Ba3Ga10GeO20 [C2/m]
functional: r²SCAN
strongest infrared line: 443 cm-1
strongest infrared line's intensity: 3117 km/mol
total infrared intensity: 20561 km/mol
highest polar longitudinal frequency: 850 cm-1